Calculated properties

Calculations on CoAl2 (space group P-3m1) with revPBE yield a cell volume V (Z = 1) of 41.90 Å³.
With MACE-MPA-0 (machine-learned potential), we obtain for the iridium nickel gallium carbide Ir₂Ni₄Ga₂C (space group P4/mmm, No. 123) a unit cell volume (9 atoms) of 108.1 Å³.
With SevenNet-0 (machine-learned potential), we obtain for the Pd-Au-Zn compound PdAu₂Zn₂ (space group R3̄m, No. 166) a unit cell volume (hexagonal axes) of 238.8 Å³ and a number of atoms in the cell of 15.
Calculations on zinc-blende GaP with DFT-LDA yield a unit cell volume (Z = 4) of 157.7 Å³.
With DFT (PBEsol), we obtain for In2SnS (space group P1) a unit cell volume of 491.6 Å³ and a number of formula units Z of 4.
With DFT (PBE), we obtain for the Mo-Al compound MoAl₂ (space group Fm3̄m, No. 225) a cell volume (12 atoms) of 225.8 Å³.
Calculations on the lanthanum yttrium silicide LaY₂Si₆ (space group R3̄m, No. 166) with PET-OMat-S (machine-learned potential) yield a unit cell volume (hexagonal axes) of 540.1 Å³ and a number of formula units Z of 3.
With PET-OMat-S (machine-learned potential), we obtain for the manganese cobalt silicide MnCoSi (space group P6₃/mmc, No. 194) a volume of the unit cell (6 atoms) of 68.00 Å³.